Calculated properties

Compound  Symmetry  Method  Result
Ga2Yb  P6_3/mmc, no. 194  DFT (r2SCAN)  phonon entropy Sph(50 K) 16.2 J/(mol K); phonon entropy Sph(100 K) 46.8 J/(mol K); phonon entropy Sph(200 K) 90.9 J/(mol K); phonon entropy Sph(298 K) 119.1 J/(mol K); phonon entropy Sph(600 K) 170.4 J/(mol K); phonon entropy Sph(1000 K) 208.5 J/(mol K)
ordered Ge0.125Si0.875  R3, no. 146  DFT-PBEsol  minimum optical phonon frequency ω_min at the Γ point (imaginary modes negative) 117.7 cm^-1; average linear CTE at 300 K -0.068 ppm/°C; Grüneisen parameter at 300 K -0.009; constant-pressure heat capacity at 300 K 21.05 J/(mol K); S(298.15 K) 23.85 J/(mol K)